DFT results

Crystal & Space group & Method & Result \\
\hline
Nb4AlC3 & P6_3/mmc & r²SCAN0 & volume of the conventional unit cell (16 atoms) 204.0 Å³ \\
CuAl & Pmmn & LDA & volume of the conventional unit cell (Z = 2) 51.14 Å³ \\
AgSc5S8 & F-43m & r²SCAN & volume of the conventional unit cell 1236 Å³; number of formula units Z 4 \\
PbSnSSe & P2/m & HSE06 & volume of the conventional unit cell 216.4 Å³; number of atoms in the cell 8; volume per atom 27.05 Å³ \\